Task: estimate the PET-MAD-S 1.6 (machine-learned potential) result for chalcopyrite silver aluminum sulfide.
Answer: conventional cell volume 340.4 Å³, number of atoms in the cell 16 and volume per atom 21.27 Å³

Q: What does MACE-MPA-0 (machine-learned potential) give for PbNbO₃ (Pm3̄m)?
A: The conventional cell volume is 69.76 Å³, the number of formula units Z is 1 and the volume per atom is 13.95 Å³.

Q: What does HSE06 give for Zr4NiGa (P4/mcc)?
A: The conventional cell volume is 232.7 Å³ and the number of formula units Z is 2.

Q: What does r2SCAN+U give for SrMn(CO3)2 (P312)?
A: The conventional cell volume (Z = 1) is 123.4 Å³.

Q: What does PET-MAD-S 1.6 (machine-learned potential) give for TiGeSe4 (I41/a)?
A: The conventional cell volume is 516.8 Å³, the number of formula units Z is 4 and the volume per atom is 21.53 Å³.

Q: What does r2SCAN give for Ga₃PAsSb (Cm)?
A: The conventional cell volume is 572.4 Å³, the number of formula units Z is 4 and the volume per atom is 23.85 Å³.

Task: estimate the HSE06+D3 result for HfS₂Cl₂ (P1̄).
Answer: conventional cell volume 225.4 Å³ and number of formula units Z 2

Q: What does PET-OMat-S (machine-learned potential) give for PdCo₂MnNi₄ (P4̄m2)?
A: The conventional cell volume is 92.83 Å³, the number of atoms in the cell is 8 and the volume per atom is 11.60 Å³.

Task: estimate the PET-MAD-S 1.6 (machine-learned potential) result for B1 cesium chloride.
Answer: conventional cell volume (8 atoms) 341.2 Å³

Task: estimate the PET-OMat-S (machine-learned potential) result for RuPtNi6 (Pmm2).
Answer: conventional cell volume 94.94 Å³ and number of atoms in the cell 8

Task: estimate the PET-OMat-S (machine-learned potential) result for La₄PtNi₂Pd (Pmm2).
Answer: conventional cell volume (8 atoms) 195.2 Å³ and volume per atom 24.40 Å³

Q: What does PET-OMAD-S (machine-learned potential) give for BaSr₃ (Fm3̄m)?
A: The conventional cell volume is 846.7 Å³, the number of formula units Z is 4 and the volume per atom is 52.92 Å³.

Task: estimate the r2SCAN result for Hf2TcAl (P4/mmm).
Answer: conventional cell volume 71.76 Å³, number of atoms in the cell 4 and volume per atom 17.94 Å³

Q: What does HSE06+D3 give for Zn₂ZrTiN₄ (Pc)?
A: The conventional cell volume is 177.6 Å³, the number of formula units Z is 2 and the volume per atom is 11.10 Å³.

Task: estimate the r2SCAN result for PbFCl-type lanthanum fluorosulfide.
Answer: conventional cell volume 114.6 Å³ and number of atoms in the cell 6

Task: estimate the PET-OMat-S (machine-learned potential) result for Sr₂AgSb (R3̄m).
Answer: conventional cell volume (hexagonal axes) 382.1 Å³ and number of formula units Z 3

Q: What does PBEsol give for Nb2O5 (C2/m) (remark: doubtful: a label or description may not fit the structure that was computed)?
A: The conventional cell volume (14 atoms) is 245.5 Å³.

Task: estimate the PBEsol+D3 result for CsRbLi₂Br₄ (Imm2).
Answer: conventional cell volume 507.3 Å³ and number of formula units Z 2

Q: What does PBEsol give for SrMgC₄ (C2/m)?
A: The conventional cell volume (Z = 4) is 362.0 Å³ and the volume per atom is 15.08 Å³.

Q: What does MACE-MPA-0 (machine-learned potential) give for Pb₃Cd₂Se₅ (R3̄m)?
A: The conventional cell volume (hexagonal axes, Z = 3) is 822.0 Å³.

Q: What does optB88-vdW give for cotunnite-type strontium hydride?
A: The conventional cell volume is 175.9 Å³ and the number of atoms in the cell is 12.

Q: What does r2SCAN+rVV10 give for La4CuP4O (Cm)?
A: The conventional cell volume (40 atoms) is 930.0 Å³.

Task: estimate the SevenNet-0 (machine-learned potential) result for Sn₂InAl₃O₈ (Cm).
Answer: conventional cell volume 388.3 Å³ and number of formula units Z 2

Q: What does MACE-MPA-0 (machine-learned potential) give for CaMgPb₂P₄ (C2)?
A: The conventional cell volume (Z = 2) is 463.3 Å³.

Task: estimate the r2SCAN+rVV10 result for Ag₂CuSbTe₄ (I4̄2m).
Answer: conventional cell volume (16 atoms) 491.5 Å³

Q: What does PBEsol give for CaRhCl₆ (R3̄)?
A: The conventional cell volume (hexagonal axes, Z = 3) is 550.5 Å³.

Q: What does r2SCAN+rVV10 give for MnGaP2O8 (C2)?
A: The conventional cell volume is 311.1 Å³ and the number of atoms in the cell is 24.

Task: estimate the PET-OMat-S (machine-learned potential) result for MgCuInTe3 (Cm).
Answer: conventional cell volume (Z = 2) 387.3 Å³

Task: estimate the HSE06 result for CaK₂Se₂ (P3̄m1).
Answer: conventional cell volume (Z = 1) 159.5 Å³

Q: What does PBEsol give for delta-Pd2Al3 (P-3m1)?
A: The conventional cell volume is 78.90 Å³ and the number of formula units Z is 1.

Task: estimate the PET-OMat-S (machine-learned potential) result for Co₃Pt₂Pd₂ (I4/mmm).
Answer: conventional cell volume (14 atoms) 190.0 Å³

Q: What does PBEsol give for ZrPtSi2 (Pmn21)?
A: The conventional cell volume (Z = 2) is 123.8 Å³ and the volume per atom is 15.47 Å³.